{"formula": "Sr2MnTaO6", "sg": "P21/c", "xc": "r2SCAN+U", "log-log slope of magnetic moment versus volume": 0.21, "bulk modulus B [GPa]": 155}
{"formula": "Rb2GeS3", "sg": "C2/m", "case": "electrons", "xc": "HSE06 + SOC", "S (600 K, doping 1e+18 cm⁻³) [μV K⁻¹]": -611, "S (600 K, doping 1e+19 cm⁻³) [μV K⁻¹]": -413, "S (600 K, doping 1e+20 cm⁻³) [μV K⁻¹]": -223, "S (600 K, doping 1e+21 cm⁻³) [μV K⁻¹]": -68}
{"formula": "Heusler SnCuNi2", "xc": "r2SCAN meta-GGA", "11 component of the elastic stiffness tensor in Voigt notation [GPa]": 171, "12 component of the elastic stiffness tensor in Voigt notation [GPa]": 170, "44 component of the elastic stiffness tensor in Voigt notation [GPa]": 98.4}
{"formula": "AuKCsSb", "sg": "Ama2", "xc": "DFT (PBEsol)", "modulus of rigidity (Hill average) [GPa]": 5.69, "aggregate Young's modulus Y (VRH) [GPa]": 15.27, "maximum phonon frequency at Γ (simulation cell) [cm^-1]": 178.7, "ν (Hill average)": 0.342, "polycrystalline longitudinal sound velocity [km/s]": 2.074, "transverse sound velocity v_t of the polycrystalline aggregate [km/s]": 1.016}
{"formula": "AlIn3Sb4", "sg": "P-43m", "case": "Al antisite on the In site, growth conditions giving the lowest defect formation energy", "xc": "r2SCAN+rVV10 with HSE06 band edges", "ΔH_f (E_F = E_VBM + E_g/2) [eV]": 0.06}
{"formula": "KTP-type KCrPO4F", "xc": "r2SCAN+U", "bulk modulus divided by modulus of rigidity": 1.52, "longitudinal speed of sound [km/s]": 7.15, "transverse elastic wave velocity v_t [km/s]": 4.23, "Debye-averaged speed of sound [km/s]": 4.69, "Debye temperature [K]": 589, "minimum lattice thermal conductivity [W/m·K]": 1.5}
{"formula": "LaRh2GeBi", "sg": "P4/nmm", "xc": "r2SCAN meta-GGA", "ε″ (interband, 0.5 eV)": 72, "ε″ (interband, 0.75 eV)": 42, "ε″ (interband, 1 eV)": 32, "ε″ (interband, 1.25 eV)": 21, "ε″ (interband, 1.5 eV)": 16, "ε″ (interband, 2 eV)": 12}
{"formula": "CsKOsO4", "sg": "I-4", "xc": "HSE06 hybrid DFT", "compression modulus [GPa]": 15}